LiCd$_{2}$GaS$_{4}$ [No. 121], +3% biaxial strain in the (001) plane / hybrid DFT (HSE06) (remark: doubtful: two programs disagree under PBEsol) / shortest distance from S to its first shell of neighbours 2.296 Å